At the r²SCAN+rVV10 level, monolayer PdSe2 on Sb(01-12) shows a work of separation without relaxation of 0.358 J m⁻², an interlayer distance of 3.16 Å, a contact work function of 4.25 eV and a vacuum level with the sheet relative to that without it of 0.275 eV.

At the r²SCAN+rVV10 level, monolayer WSe2 on Ag(110) shows a work of separation without relaxation of 0.703 J m⁻², an interlayer distance of 2.63 Å and a contact work function of 4.12 eV.

According to r²SCAN+rVV10, monolayer MoSi2N4 on Sc(10-10) has a work of separation without relaxation of 0.491 J m⁻², an interlayer distance of 2.54 Å, a contact work function of 3.676 eV and a vacuum level with the sheet relative to that without it of -0.318 eV.

According to r²SCAN+rVV10, Co(0001)/ML SnSe (remark: the sheet didn't stay whole) has a work of separation without relaxation of 2.72 J m⁻², a contact work function of 5.11 eV and a vacuum level with the sheet relative to that without it of -0.0491 eV.

According to r²SCAN+rVV10, TiSe2/ML α-In2Se3 (tetrahedral In down) has a work of separation without relaxation of 0.234 J m⁻², an interlayer distance of 3.408 Å, a contact work function of 5.528 eV and a vacuum level with the sheet relative to that without it of 1.082 eV.

According to r²SCAN+rVV10, Os(0001)/ML PtS2 has a work of separation without relaxation of 1.97 J m⁻², an interlayer distance of 2.21 Å, a contact work function of 5.50 eV and a vacuum level with the sheet relative to that without it of -0.117 eV.

According to r²SCAN+rVV10, monolayer MoSSe (S side down) on Y(0001) (remark: the sheet didn't stay whole) has a work of separation without relaxation of 2.19 J m⁻², an interlayer distance of 2.21 Å, a contact work function of 3.33 eV and a vacuum level with the sheet relative to that without it of 0.867 eV.

According to r²SCAN+rVV10, Ag(110)/ML WS2 has a work of separation without relaxation of 0.698 J m⁻², an interlayer distance of 2.53 Å and a contact work function of 4.12 eV.

According to r²SCAN+rVV10, Ni(111)/ML HfS2 has a work of separation without relaxation of 1.305 J m⁻², an interlayer distance of 2.018 Å, a contact work function of 5.028 eV and a vacuum level with the sheet relative to that without it of 0.085 eV.

At the r²SCAN+rVV10 level, TiC(100)/ML ZrS3 shows a work of separation without relaxation of 0.460 J m⁻², an interlayer distance of 3.111 Å, a contact work function of 4.633 eV and a vacuum level with the sheet relative to that without it of 0.106 eV.

According to r²SCAN+rVV10, Al(100)/ML PdSe2 (remark: the sheet didn't stay whole) has a work of separation without relaxation of 3.219 J m⁻², an interlayer distance of 1.784 Å, a contact work function of 4.427 eV and a vacuum level with the sheet relative to that without it of 0.939 eV.

According to r²SCAN+rVV10, Pt(111)/ML PbI2 has a work of separation without relaxation of 0.559 J m⁻², an interlayer distance of 2.82 Å, a contact work function of 5.83 eV and a vacuum level with the sheet relative to that without it of -1.17 eV.

At the r²SCAN+rVV10 level, TaS2/ML Bi2Te3 shows a work of separation without relaxation of 0.277 J m⁻², an interlayer distance of 3.34 Å, a contact work function of 6.13 eV and a vacuum level with the sheet relative to that without it of -0.636 eV.

According to r²SCAN+rVV10, AuAl2(111)/ML ZrS2 has a work of separation without relaxation of 1.020 J m⁻², an interlayer distance of 2.256 Å and a contact work function of 4.505 eV.

According to r²SCAN+rVV10, TiN(110)/ML WSSe (Se side down) has a work of separation without relaxation of 0.989 J m⁻², an interlayer distance of 2.67 Å, a contact work function of 3.06 eV and a vacuum level with the sheet relative to that without it of 1.41 eV.

According to r²SCAN+rVV10, WSi2(110)/ML WSSe (Se side down) has a work of separation without relaxation of 0.566 J m⁻², an interlayer distance of 3.08 Å, a contact work function of 4.36 eV and a vacuum level with the sheet relative to that without it of 0.405 eV.

At the r²SCAN+rVV10 level, Cr(110)/ML SnO shows a work of separation without relaxation of 1.819 J m⁻², an interlayer distance of 2.451 Å, a contact work function of 5.022 eV and a vacuum level with the sheet relative to that without it of -1.138 eV.

According to r²SCAN+rVV10, NiSi2(111)/ML GaS has a work of separation without relaxation of 0.288 J m⁻², an interlayer distance of 3.267 Å, a contact work function of 4.531 eV and a vacuum level with the sheet relative to that without it of -0.081 eV.

According to r²SCAN+rVV10, Cu(110)/ML Bi2Te3 has a work of separation without relaxation of 1.20 J m⁻², an interlayer distance of 2.13 Å, a contact work function of 4.49 eV and a vacuum level with the sheet relative to that without it of -0.143 eV.

According to r²SCAN+rVV10, TaC(100)/ML TiS3 (remark: the sheet didn't stay whole) has a work of separation without relaxation of 1.03 J m⁻², an interlayer distance of 2.89 Å, a contact work function of 3.67 eV and a vacuum level with the sheet relative to that without it of 1.16 eV.